compound & space group & system & functional & remark & result \\
\hline
TaPt8 & I4/mmm & - & r²SCAN & - & wavelength of the reflectance dip 550 nm; reflectivity at the dip wavelength 58 % \\
Cd2SnSiAs4 & I-42m & - & HSE & without LO-TO splitting & ω_max(Γ) 399 cm⁻¹ \\
NaAlSn2O6 & R3 & - & GGA-PBEsol & - & elastic-constant Debye temperature T_D 569.0 K \\
RbKPb2Sb2 & P3m1 & - & GGA-PBEsol & - & lowest ω_opt(Γ) (< 0 if imaginary) 26.34 cm⁻¹ \\
Ba2LaAl2Sb4 & C2/m & - & r²SCAN+rVV10 & - & N_5d(E_F) of Ba in states/(eV·Ba atom) 0.60; N_5d(E_F) of La in states/(eV·La atom) 1.10; N_4f(E_F) of La in states/(eV·La atom) 0.064; N_3p(E_F) of Al in states/(eV·Al atom) 0.19; N_5s(E_F) of Sb in states/(eV·Sb atom) 0.016; N_5p(E_F) of Sb in states/(eV·Sb atom) 0.091 \\
Al2CuLa8 & C2/m, No. 12 & - & r²SCAN & - & average volume per atom 30.8 Å3/atom \\
In2GeS & I-42d & - & r²SCAN with spin-orbit coupling & - & signed inversion gap at the r2SCAN level (positive if normal, negative if inverted) 0.40 eV \\
In2BaO4(100) surface & P21/c, No. 14 & outermost layer O, subsurface BaIn, from the bulk band edges & HSE & - & surface electron affinity (EA) 3.37 eV \\
AuSiTe & Pnma & - & HSE & - & theoretical SOC-corrected band gap 0.00 eV \\
PdSnAs2 & C2/m & - & r²SCAN & - & perceptual lightness L* 80; a* 1; CIELAB yellow-blue coordinate b* -2; chroma C* 3 \\
Cu2O & P21/m & electrons & HSE06 + spin-orbit coupling & - & thermoelectric power at 300 K and a carrier density of 1e+18 cm⁻³ -256 μV K⁻¹; thermoelectric power at 300 K and a carrier density of 1e+19 cm⁻³ -95 μV K⁻¹; thermoelectric power at 300 K and a carrier density of 1e+20 cm⁻³ -37 μV K⁻¹ \\
CrGa5Mn4Ag5Te15 & Cm, No. 8 & - & HSE & - & ΔE vs. competing phases 35 meV atom⁻¹ \\
PtY2Se & R-3m, No. 166 & - & r²SCAN & - & NN Y–Pt separation 2.83 Å; NN Y–Se separation 2.99 Å \\
Cu5SiSb & P4/mmm, No. 123 & - & r²SCAN & - & NN Cu–Si separation 2.37 Å; shortest Cu–Cu distance 2.52 Å; NN Cu–Sb separation 2.69 Å \\
Ra2AmB6O12 & R-3 & - & r²SCAN & - & average Bader volume of Ra 29.0 Å^3; average Bader volume of Am 21.8 Å^3; average Bader volume of B 1.7 Å^3; average Bader volume of O 16.6 Å^3 \\
PbAu2Gd & Fm-3m, No. 225 & - & r²SCAN & - & magnetic moment 1.78 μB per atom \\
ordered Hf0.5Ti0.5Ge2 & Amm2, No. 38 & - & r²SCAN & - & Im ε_inter at ħω = 0.5 eV 66; Im ε_inter at ħω = 0.75 eV 42; Im ε_inter at ħω = 1 eV 33; Im ε_inter at ħω = 1.25 eV 29; Im ε_inter at ħω = 1.5 eV 29; Im ε_inter at ħω = 2 eV 29 \\
SnHgSr & P63mc, No. 186 & +2% uniaxial strain along [0001] & r²SCAN & - & lowest ω_opt(Γ) (< 0 if imaginary) 42.99 cm⁻¹ \\
SnLaO & P4/nmm, No. 129 & - & MACE-MPA-0 (machine-learned potential) & - & average volume per atom 23.1 Å3/atom \\
NpHgK2S4 & P2/m, No. 10 & - & r²SCAN+rVV10 shifted to the HSE06 gap & - & n(0) 2.37; electronic part of the relative permittivity (ε_el) 5.60; index of refraction n for 589 nm light 2.53; long-wavelength birefringence 0.268; birefringence at a wavelength of 589 nm 0.446; direct absorption edge (α = 1 μm⁻¹) 2.00 eV \\
AgK2SbS4 & Pnn2, No. 34 & antisite Ag on the K sublattice, site 2a at 0 0 0 & r²SCAN+rVV10 with HSE06 band edges & further charges may be stable & zero-phonon line for hole capture in charge state -2 1.63 eV \\
Eu4AsSe3 & I4/mmm, No. 139 & - & r²SCAN+rVV10 & - & bare plasma frequency ω_pl 1.37 eV; Fermi-surface rms average of v_F 1.33 ×10⁵ m/s; ρ_0 × λ 36.8 ×10⁻¹⁶ Ω m²; ħω_p,min 1.17 eV; largest intraband plasma frequency 1.46 eV; ρλ product along the best axis 32.5 ×10⁻¹⁶ Ω m² \\
ZnNbTi6 & P4/mmm, No. 123 & - & r²SCAN & - & avg. Bader charge (Ti) 0.50 e; avg. Bader charge (Nb) -1.58 e; avg. Bader charge (Zn) -1.40 e \\
BiCa2SbO6 & R3, No. 146 & - & r²SCAN & - & electron density-of-states effective mass 1.5 m0; effective conduction band density of states (300 K) 4.5e+19 cm^-3; energy offset of the second conduction band from the first 1.52 eV; hole effective mass 2.2 m0; m_dh* 6.9 m0; valence-band effective DOS at 300 K 4.5e+20 cm^-3 \\
RbF3 & P212121, No. 19 & - & r²SCAN & - & avg. Bader charge (Rb) 0.93 e; avg. Bader charge (F) -0.31 e \\
Pt2IrRh & P4/nmm, No. 129 & - & r²SCAN & - & N_4d(E_F) of Rh in states/(eV·Rh atom) 1.44; N_5d(E_F) of Ir in states/(eV·Ir atom) 1.37; N_5d(E_F) of Pt in states/(eV·Pt atom) 0.94 \\
KNbO7Se2 & Cmc21, No. 36 & - & r²SCAN+rVV10 & - & potassium electric field gradient (V_zz) 4.01 ×10²¹ V/m²; electric field gradient asymmetry η at the potassium nucleus 0.11; absolute value of the nuclear quadrupole coupling constant of potassium 5.85 MHz; highest zero-field quadrupole resonance frequency of the K nuclei 2.93 MHz; niobium electric field gradient (V_zz) -7.28 ×10²¹ V/m²; electric field gradient asymmetry η at the niobium nucleus 0.14 \\
CaV2O4 & Pnma & - & r²SCAN & - & ρ 4.65 g/cm^3; ΔE vs. competing phases -56 meV atom⁻¹; crystal binding energy relative to isolated atoms 6.13 eV/atom \\
Ni9YSi3 & C2/m, No. 12 & - & r²SCAN & metallic, and in good metals electrons carry most of the heat & B/G 2.31; longitudinal sound velocity v_L 6.37 km s⁻¹; transverse elastic wave velocity v_t 3.34 km s⁻¹; average sound velocity 3.73 km s⁻¹; T_D 488 K; κ_L,min 1.4 W/m·K \\
Mg2Ni4Si3 & Cmce & - & r²SCAN & - & N(E_F) 0.41 per eV per atom \\
AlAuPd6(010) surface & Cmcm, No. 63 & - & r²SCAN & on (010), next to Pd & dissociation barrier of adsorbed H2O (r2SCAN) 1.17 eV; dissociative adsorption barrier of gas-phase H2O (r2SCAN) 0.71 eV; E_FS(H2O dissociation, adjacent fragments, r²SCAN) -0.03 eV; transition-state (TS) energy for H2O splitting at the r2SCAN level 0.71 eV \\
FeMg3O4 & P21/m, No. 11 & - & r²SCAN+U & - & electron band mass 11.00 m0 \\